Computed values

When Sc3RuC4 (Immm) is calculated with PET-OMat-S (machine-learned potential), the volume of the unit cell is 186.3 Å³, the number of atoms in the cell is 16 and the volume per atom is 11.64 Å³.
We ran PET-MAD-S 1.6 (machine-learned potential) on InGa$_{2}$NSb$_{2}$ (I$\bar{4}$m2, #119) and found that its volume of the unit cell is 282.5 Å³ and its number of atoms in the cell is 12.
When SrCu2As2 (I4/mmm) is calculated with r2SCAN, the volume of the unit cell (10 atoms) is 189.4 Å³.
We ran r2SCAN+D4 on LiPt$_{2}$ (P$\bar{3}$m1, #164) and found that its volume of the unit cell is 42.75 Å³, its number of atoms in the cell is 3 and its volume per atom is 14.25 Å³.
When Cs$_{4}$GaI$_{5}$ (I4, #79) is calculated with r2SCAN, the volume of the unit cell is 1098 Å³ and the number of atoms in the cell is 20.
When LaAcCu2Te4 (C2/m) is calculated with PBEsol, the volume of the unit cell (16 atoms) is 477.8 Å³.
When NaLiZnGeSe$_{4}$ (Pc, #7) is calculated with r2SCAN+rVV10+SOC, the volume of the unit cell (16 atoms) is 401.9 Å³.
We ran HSE06 on RbYRuH$_{6}$ (F$\bar{4}$3m, #216) and found that its volume of the unit cell (Z = 4) is 413.3 Å³.
When Na$_{2}$ThTi$_{3}$O$_{9}$ (Pnma, #62) is calculated with r2SCAN, the volume of the unit cell is 691.8 Å³ and the number of formula units Z is 4.
When La$_{2}$SbO$_{2}$ (I4/mmm, #139) is calculated with PBEsol, the volume of the unit cell (10 atoms) is 222.2 Å³.
We ran r2SCAN on LiSr$_{2}$CuP$_{2}$ (Pmmn, #59) and found that its volume of the unit cell (Z = 2) is 257.4 Å³.
We ran r2SCAN on Lu$_{2}$BiTe (R$\bar{3}$m, #166) and found that its volume of the unit cell (hexagonal axes) is 344.2 Å³ and its number of atoms in the cell is 12.
We ran r2SCAN on Cu$_{2}$NbO$_{3}$ (P2$_{1}$/m, #11) and found that its volume of the unit cell is 153.8 Å³ and its number of atoms in the cell is 12.
When CaNi4O8 (R-3m) is calculated with PBE, the volume of the unit cell (hexagonal axes, Z = 3) is 476.8 Å³.
When Zr$_{5}$In$_{2}$C$_{3}$ (R$\bar{3}$m, #166) is calculated with r2SCAN, the volume of the unit cell (hexagonal axes, 30 atoms) is 520.8 Å³.
We ran HSE06 on Rh$_{3}$CuAl$_{4}$ (P4/mmm, #123) and found that its volume of the unit cell is 105.0 Å³, its number of atoms in the cell is 8 and its volume per atom is 13.12 Å³.
When NaMg2AlSeS3 (Cm) is calculated with SCAN+rVV10, the volume of the unit cell (Z = 2) is 369.4 Å³ and the volume per atom is 23.09 Å³.
We ran r2SCAN on Ti$_{6}$In$_{2}$H (P$\bar{3}$m1, #164) and found that its volume of the unit cell is 144.7 Å³ and its number of atoms in the cell is 9.
When Cu$_{2}$HgSnS$_{2}$Se$_{2}$ (C2, #5) is calculated with r2SCAN, the volume of the unit cell is 367.2 Å³ and the number of formula units Z is 2.
When CsY$_{3}$O$_{5}$ (Pnma, #62) is calculated with HSE06, the volume of the unit cell (Z = 4) is 634.3 Å³.
We ran r2SCAN on La$_{2}$Pd$_{4}$InSb$_{3}$ (P$\bar{4}$m2, #115) and found that its volume of the unit cell is 226.9 Å³ and its number of atoms in the cell is 10.
We ran r2SCAN+rVV10 on LiMgBeInTe$_{4}$ (I$\bar{4}$, #82) and found that its volume of the unit cell (16 atoms) is 478.2 Å³.
When SnGeS$_{2}$ (Cm, #8) is calculated with PBEsol, the volume of the unit cell is 170.5 Å³, the number of formula units Z is 2 and the volume per atom is 21.31 Å³.
When BaAgSi (P6$_{3}$/mmc, #194) is calculated with r2SCAN, the volume of the unit cell is 168.2 Å³, the number of atoms in the cell is 6 and the volume per atom is 28.03 Å³.